Simulation summary

trigonal yttrium magnesium cobalt germanide YMgCo₂Ge₂ (P3̄m1, #164) | r2SCAN+SOC | net spin magnetization: 0.21 T
trigonal sodium manganese vanadium chloride NaMnVCl₆ (P3̄1c, #163) | r2SCAN+SOC | net spin magnetization: 0.38 T